Computed values

IrMn5 [#65] | DFT (r2SCAN) (remark: the magnetic order is undecided) | largest atomic magnetic moment 3.82 μB | magnetisation μ0M 0.42 T | modulus of the electron spin polarization P(EF) 15 % | energy of the lowest non-ferromagnetic order relative to the ferromagnetic state -296 meV per magnetic atom
ZrNi2Sr2S5 [#12] | DFT (r2SCAN) | net magnetic moment μ 0.00 μ_B/atom
SrCa8Sb6 [R-3], electrons | r2SCAN+SOC | thermopower at 300 K for a doping level of 1e+18 cm⁻³ -572 μV/K | thermopower at 300 K for a doping level of 1e+19 cm⁻³ -375 μV/K | thermopower at 300 K for a doping level of 1e+20 cm⁻³ -193 μV/K | thermopower at 300 K for a doping level of 1e+21 cm⁻³ -52 μV/K
VHfO4 [#12] | r2SCAN+U | average spin moment ms per V site including the moments it induces 1 μB
beta-Y2Si2O7 [#12] | diffusion Monte Carlo on cohesion (with LDA's fixed nodes) | DMC cohesive energy 6.99 eV/atom
zinc-blende GaAs [F-43m], C on As's site next to Se on As's site | hybrid DFT (HSE06) | pair binding energy (energy released on pairing) for p-type limit, EF = Ev 0.32 eV | pair binding energy (energy released on pairing) for EF = Ev + Eg/2 0.32 eV | pair binding energy (energy released on pairing) for n-type limit, EF = Ec 0.32 eV | pair binding energy (energy released on pairing) for neutral defects 1.67 eV
ReK2RbO4 [#82], under 10 GPa pressure | GW (G₀W₀@r2SCAN) | calculated E_gap 5.04 eV
Na2Cl3F6 [#15] | DFT (r2SCAN) | ΔE_hull 40 meV per atom | E_coh 2.44 eV/atom | density 2.28 g cm⁻³
V2La5O12 [#12] | hybrid DFT (HSE06) | E_f -3.25 eV/atom
CsNdO2 [P63/mmc], holes | hybrid DFT (HSE06) | thermopower at 300 K for a doping level of 1e+18 cm⁻³ 715 μV/K | thermopower at 300 K for a doping level of 1e+19 cm⁻³ 518 μV/K | thermopower at 300 K for a doping level of 1e+20 cm⁻³ 333 μV/K | thermopower at 300 K for a doping level of 1e+21 cm⁻³ 184 μV/K
SnNiS [#29] | DFT (r2SCAN) | E_f -0.41 eV/atom
SrBa2O3 [#71], Dy atom occupying a Sr lattice site, in the growth limit that most favours this defect | r2SCAN with HSE06 band edges (remark: further charges may be stable) | energy of formation for net charge +1 with the electron chemical potential at the VBM -3.10 eV | energy of formation for net charge 0 with the electron chemical potential at the VBM 0.43 eV
Cs3Rb2Cl3F2 [I4/mmm] | r2SCAN+SOC | spin splitting of the valence band 0.00 meV | VB spin-splitting coefficient α 0.00 eV Å | spin-orbit-induced spin splitting in the conduction band 0.00 meV | spin-splitting parameter α of the conduction band 0.00 eV Å
RbSi [#218] | DFT (r2SCAN) | K/μ 2.02 | speed of sound (longitudinal) 3.11 km/s | transverse sound velocity 1.70 km/s | average sound velocity 1.89 km/s | Debye temperature 172 K | κ_min 0.34 W/m·K
beta-Ga2O3, complex of a S atom occupying an O lattice site and a H interstitial defect | hybrid DFT (HSE06) | metastable (3+/4+) CTL above the VBM 0.29 eV | metastable (3+/4+) CTL below the CBM 3.90 eV | metastable (2+/3+) CTL above the VBM 1.84 eV | metastable (2+/3+) CTL below the CBM 2.35 eV | metastable (+/2+) CTL above the VBM 0.74 eV | metastable (+/2+) CTL below the CBM 3.45 eV
Sn11Ni10K18O40 [#1], neutral Sn vacancy, Sn-rich regime | r2SCAN+U | formation energy 1.64 eV
Rb2Cd(SeO3)2 [R-3m], at 300 K | DFT (r2SCAN) | third-order force as a percentage of the second-order force for classical thermal displacements 18 | Γ_4ph as a percentage of Γ_total for heat-carrying phonons 22 | 100 × κC/(κP + κC) 20
PtRh5V2 [#38] | DFT (r2SCAN) | net magnetic moment μ 0.00 μ_B/atom
SrMgCuGa2 [Imm2] | DFT (r2SCAN) | absorption cross section per unit volume of a small sphere in water from 400 to 700 nm 17 μm²/μm³ | absorption cross section per unit volume of a small sphere in water from 700 to 1350 nm 6.1 μm²/μm³
Ba2CuOsO6 [I4/mmm] | DFT (r2SCAN) (remark: the magnetic order is undecided) | net magnetic moment μ 0.26 μ_B/atom
NpCs2Br2Cl4 [#139] | r2SCAN+rVV10 | site-projected magnetic moment of Np 2.87 μB
In3Zr2Sc3 [#193] | DFT (r2SCAN) | density 5.78 g cm⁻³ | E_hull (compound itself excluded from the hull) 67 meV per atom | E_coh 4.22 eV/atom | total density of states (TDOS) at EF 1.15 per eV per atom
NiZnGe2O6 [#146] | r2SCAN+U | largest atomic magnetic moment 1.70 μB | magnetisation μ0M 0.00 T | energy of the lowest non-ferromagnetic order relative to the ferromagnetic state -2 meV per magnetic atom
SrIr2Zn [R-3m] | DFT (r2SCAN) | absorption cross section per unit volume of a small sphere in water from 400 to 700 nm 19 μm²/μm³ | absorption cross section per unit volume of a small sphere in water from 700 to 1350 nm 4.5 μm²/μm³
Be2PbCs2Se4 [#12] | r2SCAN+rVV10 | electron density-of-states effective mass 0.68 mₑ | Nc at 300 K 1.4e+19 per cm³ | energy separation between the two lowest conduction bands 1.06 eV | valence-band hole effective mass 1.1 mₑ | effective hole mass for density of states calculations 2.2 mₑ | valence-band effective DOS at 300 K 8.3e+19 per cm³
Zn3NaKO4 [#8] | DFT-PBEsol | average volume per atom 13.3 Å³/atom
CrF3·3H2O [#160] | hybrid DFT (HSE06) | maximum absolute local magnetic moment on Cr (atomic-sphere integration) 2.42 μB
AlGa2La4 [#166] | SOGGA | density of states N(E) averaged over approximately EF ± 0.2 eV 1.067 states/eV per atom
NiAs-type SnAu | DFT (r2SCAN) | stiffness matrix element C11 108 GPa | stiffness matrix element C12 80.1 GPa | stiffness matrix element C13 60.3 GPa | stiffness matrix element C33 158 GPa | stiffness matrix element C44 27.4 GPa
MgCuP [Pnma], holes | HSE06+SOC | maximum S²σ/τ at 300 K 8.5 ×10¹⁰ W/(m K² s) | maximum S²σ/τ at 600 K 25 ×10¹⁰ W/(m K² s) | maximum S²σ/τ at 900 K 44 ×10¹⁰ W/(m K² s)
HfOS [#198], F atom occupying a S lattice site | hybrid DFT (HSE06) | (0/+) CTL above the VBM 3.96 eV | (0/+) CTL below the CBM 0.06 eV
Sn2Pd3Sc2 [#160] | PET-OMAD-S (machine-learned potential) | E_f -0.91 eV/atom